{"compound": "Cs2 S4 Sn1 Th1", "space_group": "#10", "method": "PBEsol", "cell volume V (Z = 1) [Å³]": 243.8}
{"compound": "C3 In2 N6", "space_group": "#182", "method": "r²SCAN", "unit cell volume [Å³]": 308.9, "number of formula units Z": 2, "volume per atom [Å³]": 14.04}
{"compound": "Mg1 Ra1 S2", "space_group": "#59", "method": "r2SCAN+rVV10", "volume of the conventional unit cell (8 atoms) [Å³]": 211.3}
{"compound": "Ag1 Pt8", "space_group": "#162", "method": "r²SCAN", "unit-cell volume (Z = 1) [Å³]": 138.9}
{"compound": "Ba1 F6 Ni2", "space_group": "#225", "method": "PBE", "volume of the unit cell (36 atoms) [Å³]": 523.8}
{"compound": "Be2 Hg2 Mg1 Se3 Te2", "space_group": "#8", "method": "rSCAN", "unit-cell volume (Z = 2) [Å³]": 513.3}
{"compound": "C3 Ge1 Si3 Sn1", "space_group": "#156", "method": "rVV10", "unit cell volume [Å³]": 117.1, "number of formula units Z": 1, "volume per atom [Å³]": 14.63}
{"compound": "Co2 Ni5 Pd2", "space_group": "#12", "method": "r²SCAN", "unit cell volume (18 atoms) [Å³]": 210.2, "volume per atom [Å³]": 11.68}
{"compound": "AuGaSeTe", "space_group": "P-3m1", "method": "LDA", "unit cell volume (8 atoms) [Å³]": 192.6}
{"compound": "Mg1 O3 Zn2", "space_group": "#8", "method": "PBE+D3", "volume of the conventional unit cell (24 atoms) [Å³]": 291.8}
{"compound": "Sn2ZnN", "space_group": "P63/mmc", "method": "PBEsol", "conventional cell volume (Z = 2) [Å³]": 141.7}
{"compound": "Ga2S3 (gallium(III) sulfide)", "space_group": "#36", "method": "r2SCAN+rVV10", "unit cell volume [Å³]": 400.2, "number of atoms in the cell": 20}